monoclinic WV2Bi2Cs2O12 in C2/c was studied in DFT (r2SCAN), where its cell volume V (Z = 4) equals 1385 Å³.
Within r²SCAN+U+rVV10, Ag3VCl7 in Cm is found to have a unit cell volume (22 atoms) of 537.2 Å³.
Within DFT (r2SCAN), tetragonal AgLa4 in I4/mmm is found to have a cell volume of 343.4 Å³ and a number of formula units Z of 2.
Within PET-MAD-S 1.6 (machine-learned potential), tetragonal SnHg2SiAs4 in I-42m is found to have a unit cell volume of 421.1 Å³, a number of atoms in the cell of 16 and a volume per atom of 26.32 Å³.
Within DFT-LDA, BiGaO3 in R-3 (remark: doubtful: it relaxed to a cell whose proportions differ from the given one's by over 8%) is found to have a cell volume (hexagonal axes) of 403.9 Å³ and a number of atoms in the cell of 30.
orthorhombic Pb2GeSiO8 in Pmmm was studied in DFT (PBEsol), where its unit cell volume (12 atoms) equals 138.6 Å³.
CaSi2 in I41/amd was studied in PET-OMAD-S (machine-learned potential), where its volume of the conventional unit cell equals 239.4 Å³, its number of formula units Z equals 4 and its volume per atom equals 19.95 Å³.
hexagonal MnZr3Sc3Sb2 in P-62m was studied in MACE-MPA-0 (machine-learned potential), where its unit-cell volume (9 atoms) equals 197.4 Å³ and its volume per atom equals 21.93 Å³.
Within r²SCAN+U, monoclinic Mo2FeLiO8 in C2/m is found to have a unit cell volume of 313.4 Å³ and a number of formula units Z of 2.
Within r²SCAN+rVV10, trigonal BeRbCl3 in P3_1 is found to have a volume of the conventional unit cell of 369.9 Å³ and a number of formula units Z of 3.
trigonal TaSiC2 in P3m1 was studied in DFT (PBEsol), where its unit-cell volume (Z = 2) equals 97.37 Å³.
Within r²SCAN+rVV10, trigonal Nb2HfTe4Se2 in P3m1 is found to have a unit cell volume (Z = 1) of 250.0 Å³.
Within rVV10, monoclinic C34H24Se2 in C2/c is found to have a cell volume V (Z = 4) of 2372 Å³ and a volume per atom of 9.882 Å³.
hexagonal HfTe in P-6m2 was studied in hybrid DFT (HSE06), where its conventional cell volume equals 46.40 Å³ and its number of formula units Z equals 1.
triclinic CuSeF6 in P-1 was studied in DFT (r2SCAN), where its volume of the unit cell (8 atoms) equals 103.3 Å³.
Within DFT (r2SCAN), monoclinic AgPtO2 in P2/m is found to have a conventional cell volume (8 atoms) of 109.1 Å³ and a volume per atom of 13.63 Å³.
tetragonal TlMn2AgTe4 in I-42m was studied in HISS, where its unit-cell volume equals 537.2 Å³ and its number of atoms in the cell equals 16.
Ca2Ge2ICl5 in P3m1 was studied in r²SCAN+rVV10, where its unit cell volume equals 289.4 Å³ and its number of atoms in the cell equals 10.
cubic PdSb2 in Pa-3 was studied in r²SCAN+rVV10, where its unit cell volume equals 274.1 Å³ and its number of atoms in the cell equals 12.
Within DFT (r2SCAN), Zr2NbVO8F2 in Cm is found to have a conventional cell volume of 396.9 Å³, a number of formula units Z of 2 and a volume per atom of 14.18 Å³.
Within MEAM (force field), omega-Ti is found to have a volume of the conventional unit cell (3 atoms) of 53.24 Å³.
Within rev-vdW-DF2, orthorhombic MoZr2WSe8 in Pmm2 is found to have a unit-cell volume of 270.6 Å³ and a number of formula units Z of 1.
Within DFT (r2SCAN), monoclinic Al2GaAg8 in P2_1/m is found to have a unit cell volume of 367.8 Å³ and a number of atoms in the cell of 22.
Within DFT (PBE), cubic PdSe2 is found to have a conventional cell volume (12 atoms) of 246.3 Å³ and a volume per atom of 20.53 Å³.